First-principles data

Au$_{3}$La$_{2}$Pd$_{2}$ in C2/m (biaxially strained by -0.75% in the (010) plane) was studied in PBEsol+DMFT, where its coefficient of the T-linear term in the electronic heat capacity equals 6.853 mJ/(mol K²).

amorphous In$_{0.33}$Ga$_{0.26}$Sn$_{0.22}$Zn$_{0.19}$O$_{1.515}$ was studied in r²SCAN+rVV10 (remark: a learned potential made the glass), where its vibrational entropy at 300 K equals 2.56 k_B per atom and its zero-point energy per atom equals 64.6 meV/atom.